{"compound": "tetragonal Ba₂CaPd₃Bi₄", "space_group": "P4̄m2", "method": "r2SCAN+rVV10", "reflectance dip wavelength [nm]": 560, "reflectivity at the dip [%]": 33}